tetragonal AgLa5Se8 (I-4), hole carriers by r²SCAN with spin–orbit coupling => highest power factor over relaxation time (300 K) 11 ×10¹⁰ W/(m K² s), highest power factor over relaxation time (600 K) 17 ×10¹⁰ W/(m K² s), highest power factor over relaxation time (900 K) 18 ×10¹⁰ W/(m K² s)
rhombohedral Sc3O7P (R3m), hole carriers by r²SCAN with spin–orbit coupling => highest power factor over relaxation time (300 K) 19 ×10¹⁰ W/(m K² s), highest power factor over relaxation time (600 K) 28 ×10¹⁰ W/(m K² s), highest power factor over relaxation time (900 K) 27 ×10¹⁰ W/(m K² s)
rhombohedral Pt3Li4Si (R32), hole carriers by HSE06 with spin–orbit coupling => highest power factor over relaxation time (300 K) 0.17 ×10¹⁰ W/(m K² s), highest power factor over relaxation time (600 K) 0.64 ×10¹⁰ W/(m K² s), highest power factor over relaxation time (900 K) 0.64 ×10¹⁰ W/(m K² s)
monoclinic Bi2Ba5O2 (C2/m), hole carriers by r²SCAN with spin–orbit coupling (remark: The undoped crystal's own electrons and holes change the coefficient by 10 μV/K or more up to 10¹⁹ per cm³ at 900 K, and the second set's often at heavier doping and lower temperature too. Those values hang on the gap, and on giving electrons and holes the same relaxation time. r2SCAN usually makes a gap too narrow. HSE06 gives these bands a gap of 1.11 eV) => highest power factor over relaxation time (300 K) 14 ×10¹⁰ W/(m K² s), highest power factor over relaxation time (600 K) 19 ×10¹⁰ W/(m K² s), highest power factor over relaxation time (900 K) 18 ×10¹⁰ W/(m K² s)
orthorhombic Ir2NbScSb2 (Pmn2_1), electron transport by HSE06 with spin–orbit coupling => highest power factor over relaxation time (with a coefficient of at least 100 microvolt per K, 300 K) 6.5 ×10¹⁰ W/(m K² s)
hexagonal GaS (P-6m2), electron transport by r²SCAN with spin–orbit coupling => highest power factor over relaxation time (300 K) 23 ×10¹⁰ W/(m K² s), highest power factor over relaxation time (600 K) 48 ×10¹⁰ W/(m K² s), highest power factor over relaxation time (900 K) 77 ×10¹⁰ W/(m K² s)
InSb-I, hole carriers by HSE06 with spin–orbit coupling => highest power factor over relaxation time (300 K) 4.0 ×10¹⁰ W/(m K² s), highest power factor over relaxation time (600 K) 13 ×10¹⁰ W/(m K² s), highest power factor over relaxation time (900 K) 29 ×10¹⁰ W/(m K² s)
rhombohedral TlClO3 (R3m), electron transport by HSE06 with spin–orbit coupling => highest power factor over relaxation time (with a coefficient of at least 100 microvolt per K, 300 K) 18 ×10¹⁰ W/(m K² s)
BiCuOS (P4/nmm), electrons by HSE06 with spin–orbit coupling => highest power factor over relaxation time (with a coefficient of at least 100 microvolt per K, 300 K) 2.3 ×10¹⁰ W/(m K² s), highest power factor over relaxation time (with a coefficient of at least 100 microvolt per K, 600 K) 16 ×10¹⁰ W/(m K² s), highest power factor over relaxation time (with a coefficient of at least 100 microvolt per K, 900 K) 47 ×10¹⁰ W/(m K² s)
monoclinic AuGeAs (C2), hole carriers by HSE06 with spin–orbit coupling => highest power factor over relaxation time (with a coefficient of at least 100 microvolt per K, 300 K) 11 ×10¹⁰ W/(m K² s), highest power factor over relaxation time (with a coefficient of at least 100 microvolt per K, 600 K) 54 ×10¹⁰ W/(m K² s)
cinnabar HgTe, electron transport by r²SCAN with spin–orbit coupling (remark: The undoped crystal's own electrons and holes change the coefficient by 10 μV/K or more up to 10¹⁹ per cm³ at 900 K, and the second set's often at heavier doping and lower temperature too. Those values hang on the gap, and on giving electrons and holes the same relaxation time. r2SCAN usually makes a gap too narrow. HSE06 gives these bands a gap of 0.89 eV) => highest power factor over relaxation time (300 K) 14 ×10¹⁰ W/(m K² s), highest power factor over relaxation time (600 K) 39 ×10¹⁰ W/(m K² s), highest power factor over relaxation time (900 K) 69 ×10¹⁰ W/(m K² s)
tetragonal SnTiO4 (I-4m2), hole carriers by HSE06 with spin–orbit coupling => highest power factor over relaxation time (300 K) 14 ×10¹⁰ W/(m K² s), highest power factor over relaxation time (600 K) 26 ×10¹⁰ W/(m K² s), highest power factor over relaxation time (900 K) 35 ×10¹⁰ W/(m K² s)
α-Sr3(PO4)2 (R-3m), electrons by r²SCAN with spin–orbit coupling => highest power factor over relaxation time (300 K) 11 ×10¹⁰ W/(m K² s), highest power factor over relaxation time (600 K) 28 ×10¹⁰ W/(m K² s), highest power factor over relaxation time (900 K) 48 ×10¹⁰ W/(m K² s)
cubic ZrSr2GeO6 (Fm-3m), hole carriers by HSE06 with spin–orbit coupling => highest power factor over relaxation time (300 K) 33 ×10¹⁰ W/(m K² s), highest power factor over relaxation time (600 K) 67 ×10¹⁰ W/(m K² s), highest power factor over relaxation time (900 K) 88 ×10¹⁰ W/(m K² s)
tetragonal Mg4BaSi3 (P4/mmm), hole carriers by HSE06 with spin–orbit coupling => highest power factor over relaxation time (300 K) 18 ×10¹⁰ W/(m K² s), highest power factor over relaxation time (600 K) 48 ×10¹⁰ W/(m K² s), highest power factor over relaxation time (900 K) 68 ×10¹⁰ W/(m K² s)
Ag2GeTe3 (Cmc21), holes by HSE06 with spin–orbit coupling => highest power factor over relaxation time (with a coefficient of at least 100 microvolt per K, 300 K) 3.3 ×10¹⁰ W/(m K² s)